First-principles data

At the r2SCAN level, ilmenite-type LiAsO$_3$ shows a volume of the unit cell (hexagonal axes, 30 atoms) of 284.7 Å³.
At the r2SCAN level, Ba2ZnAs2 (Ibam) shows a conventional cell volume (Z = 4) of 614.6 Å³ and a volume per atom of 30.73 Å³.
At the HSE06 level, RbBaBi (#62) shows a cell volume of 579.5 Å³ and a number of atoms in the cell of 12.
At the r2SCAN level, LuZrO$_3$F (#4) shows a unit cell volume (12 atoms) of 148.3 Å³.
At the PBE level, Zr2NiAl4Si2 (I4/mmm) shows a unit cell volume of 296.8 Å³ and a number of atoms in the cell of 18.
According to PET-MAD-S 1.6 (machine-learned potential), PtRh$_3$ (#221) has a volume of the conventional unit cell of 56.53 Å³ and a number of formula units Z of 1.
According to r2SCAN, VFeP (#194) has a cell volume V (Z = 2) of 66.83 Å³ and a volume per atom of 11.14 Å³.
At the SOGGA level, CdRhTe (F-43m) shows a cell volume V (Z = 4) of 248.5 Å³.
At the r2SCAN level, rubidium-intercalated graphite (RbC$_8$) shows a unit cell volume (Z = 8) of 960.5 Å³ and a volume per atom of 13.34 Å³.
At the r2SCAN level, Ti$_3$WN$_6$ (#2) shows a volume of the conventional unit cell of 1083 Å³, a number of formula units Z of 8 and a volume per atom of 13.54 Å³.
According to MACE-MPA-0 (machine-learned potential), RbSeO$_2$F (#11) has a unit cell volume of 226.8 Å³ and a number of formula units Z of 2.
According to PBE, Eu$_3$In$_2$P$_4$ (#58) has a unit cell volume (Z = 2) of 451.8 Å³ and a volume per atom of 25.10 Å³.
According to r2SCAN, Fe$_4$P (#221) (remark: doubtful) has a volume of the unit cell of 72.14 Å³, a number of atoms in the cell of 5 and a volume per atom of 14.43 Å³.
According to PBE+D3(BJ), RuSe$_2$ (#164) has a conventional cell volume (3 atoms) of 56.28 Å³.
At the r2SCAN level, BaNi2Ga3 (Cmcm) shows a volume of the unit cell (Z = 4) of 424.6 Å³ and a volume per atom of 17.69 Å³.
At the PBE level, Co$_3$Cu$_2$Si (#212) shows a cell volume V of 284.6 Å³ and a number of formula units Z of 4.
At the SevenNet-l3i5 (machine-learned potential) level, V$_3$Li (#65) shows a cell volume V (Z = 2) of 110.6 Å³.
According to rigid-ion Morse (force field), Zr$_2$GeSiO$_8$ (#65) has a unit-cell volume (24 atoms) of 258.8 Å³.
According to r2SCAN, Sr$_3$Ce$_4$O$_9$ (#12) has a volume of the conventional unit cell (64 atoms) of 1080 Å³.
According to r2SCAN, hexagonal Laves phase Mn$_2$Co$_3$Ge (#194) has a unit cell volume of 153.5 Å³ and a number of formula units Z of 2.
At the MACE-MPA-0 (machine-learned potential) level, Nb$_3$B$_2$ (#127) shows a unit cell volume (Z = 2) of 128.1 Å³.
At the r2SCAN level, Cu$_4$Bi (#87) shows a conventional cell volume of 148.8 Å³, a number of formula units Z of 2 and a volume per atom of 14.88 Å³.
At the HSE06 level, double perovskite La$_2$MgGeO$_6$ shows a unit cell volume (hexagonal axes, 30 atoms) of 350.4 Å³.
According to r²SCAN+U, GdTi(BO$_3$)$_2$ (#2) has a conventional cell volume (10 atoms) of 108.6 Å³.
According to PBE+U, Gd2W3Si4 (P21/c) has a unit cell volume (Z = 2) of 308.0 Å³.
According to rMS-RPBEl, TaPd (#123) has a unit cell volume of 31.86 Å³ and a number of atoms in the cell of 2.
According to r2SCAN, Hf4Co2Cd2In3 (P2/m) has a cell volume of 216.8 Å³, a number of atoms in the cell of 11 and a volume per atom of 19.71 Å³.
According to r2SCAN, BaO (#148) has a unit-cell volume (hexagonal axes, 36 atoms) of 1065 Å³ and a volume per atom of 29.58 Å³.
According to optB88-vdW, TlCdRhCl$_6$ (#149) has a unit-cell volume (Z = 1) of 256.4 Å³.
According to r2SCAN, YFe$_2$GeP (#107) has a cell volume of 156.2 Å³ and a number of atoms in the cell of 10.
At the r²SCAN+D3(BJ) level, SnPt$_2$S$_2$Se$_4$ (#164) shows a unit cell volume of 198.0 Å³ and a number of atoms in the cell of 9.
According to r2SCAN, NaBF$_4$ (#31) has a volume of the conventional unit cell (12 atoms) of 141.7 Å³.